DFT results

According to r2SCAN+rVV10, SeF (P1) has a cell volume (8 atoms) of 173.9 Å³ and a volume per atom of 21.74 Å³.

At the PBE level, Y5Mg3 (Im-3m) shows a cell volume (Z = 2) of 460.8 Å³ and a volume per atom of 28.80 Å³.

At the r2SCAN level, Zn2GeSiSbP3 (P1) shows a cell volume of 170.3 Å³ and a number of atoms in the cell of 8.

According to HSE06+D3, BiTaO4 (I41/a) has a cell volume (Z = 4) of 311.0 Å³.

According to SCAN, Li2Mg2SbBi (P4mm) has a cell volume of 148.4 Å³ and a number of formula units Z of 1.

According to MACE-MPA-0 (machine-learned potential), Ti2Pd2Ag (P4/mbm) has a cell volume of 165.9 Å³ and a number of formula units Z of 2.

According to PBEsol, Ga6N2P3As (P3m1) has a cell volume of 209.6 Å³ and a number of formula units Z of 1.

According to r2SCAN, CaCdO2 (P4/mmm) has a cell volume of 53.40 Å³ and a number of atoms in the cell of 4.